Simulation summary

* CoNi2Se4 (Imma): r2SCAN meta-GGA ΔE_hull 0.0 meV atom⁻¹, atomization energy per atom 3.82 eV/atom, DOS(EF) 0.42 per eV per atom, bare electronic specific heat coefficient γ 6.86 mJ/(mol K²), density 6.80 g cm⁻³
* BaFeRuP2 (I-4m2): r2SCAN meta-GGA ΔE_hull 48 meV atom⁻¹, atomization energy per atom 4.85 eV/atom, DOS(EF) 0.21 per eV per atom, bare electronic specific heat coefficient γ 2.55 mJ/(mol K²), density 6.10 g cm⁻³
* CsC2N5 (C2/c): r2SCAN meta-GGA isochoric heat capacity CV at T = 50 K 52.0 J/(mol K), isochoric heat capacity CV at T = 100 K 76.0 J/(mol K), isochoric heat capacity CV at T = 200 K 96.8 J/(mol K), isochoric heat capacity CV at T = 298 K 116.0 J/(mol K), isochoric heat capacity CV at T = 600 K 156.8 J/(mol K), isochoric heat capacity CV at T = 1000 K 179.2 J/(mol K)
* Ruddlesden–Popper TiLaKO4: r2SCAN meta-GGA isochoric heat capacity CV at T = 50 K 26.6 J/(mol K), isochoric heat capacity CV at T = 100 K 68.6 J/(mol K), isochoric heat capacity CV at T = 200 K 118.3 J/(mol K), isochoric heat capacity CV at T = 298 K 142.1 J/(mol K), isochoric heat capacity CV at T = 600 K 164.5 J/(mol K), isochoric heat capacity CV at T = 1000 K 170.8 J/(mol K)
* SmNi2P2 (Fmmm), +2% biaxial strain in the (001) plane: PBEsol+DMFT Sommerfeld coefficient 4.515 mJ/(mol K²)
* lutetium nickelate (LuNiO3) (P21/c): r2SCAN+U isochoric heat capacity CV at T = 50 K 14.0 J/(mol K), isochoric heat capacity CV at T = 100 K 37.0 J/(mol K), isochoric heat capacity CV at T = 200 K 76.0 J/(mol K), isochoric heat capacity CV at T = 298 K 97.0 J/(mol K), isochoric heat capacity CV at T = 600 K 116.5 J/(mol K), isochoric heat capacity CV at T = 1000 K 121.5 J/(mol K)
* PbAgSb (F-43m): r2SCAN meta-GGA lowest optical phonon frequency at Γ (imaginary shown as negative) 49.50 1/cm, direction-averaged CLTE at 300 K 24.74 10⁻⁶/K, Gruneisen gamma at 300 K 2.947, Cp at 300 K 78.75 J/(mol K), S_298.15 164.16 J/(mol K)
* amorphous Si39Se50Te11: r2SCAN+rVV10 (remark: a learned potential made the glass) vibrational contribution to the entropy at 300 K 4.10 k_B per atom, E_ZPE 40.0 meV atom⁻¹
* GaPSeS3 (P1): r2SCAN meta-GGA isochoric heat capacity CV at T = 50 K 37.2 J/(mol K), isochoric heat capacity CV at T = 100 K 73.2 J/(mol K), isochoric heat capacity CV at T = 200 K 112.8 J/(mol K), isochoric heat capacity CV at T = 298 K 129.6 J/(mol K), isochoric heat capacity CV at T = 600 K 144.0 J/(mol K), isochoric heat capacity CV at T = 1000 K 147.6 J/(mol K)
* Zr2HfP (Cmcm): r2SCAN meta-GGA ΔE_hull 46 meV atom⁻¹, atomization energy per atom 6.15 eV/atom, DOS(EF) 0.86 per eV per atom, bare electronic specific heat coefficient γ 8.12 mJ/(mol K²), density 8.24 g cm⁻³, formation energy with SOC -0.870 eV/atom
* Ni2PtS6 (C2/m): r2SCAN+rVV10 vibrational contribution to the entropy at 50 K 14.4 J/(mol K), vibrational contribution to the entropy at 100 K 51.3 J/(mol K), vibrational contribution to the entropy at 200 K 139.5 J/(mol K), vibrational contribution to the entropy at 298 K 212.4 J/(mol K), vibrational contribution to the entropy at 600 K 357.3 J/(mol K), vibrational contribution to the entropy at 1000 K 469.8 J/(mol K)
* Ni2Co2Fe3Mn (C222): PBEsol+DMFT Sommerfeld coefficient 131.84 mJ/(mol K²)